[r²SCAN] tetragonal Sc2IrGe2 in P4/mbm: optical dielectric constant (real part, 633 nm) = 12, imaginary part of the relative permittivity at 633 nm = 13